Task: estimate the r2SCAN (on a learned potential's structures, which DFT didn't relax again where its forces were small, with any size correction from that potential's own relaxations) result for Sn<sub>2</sub>O<sub>3</sub> [P2<sub>1</sub>/c] (ion: O, by: vacancy, directions: 1).
Answer: O vacancy migration barrier along the lowest-energy path 0.90 eV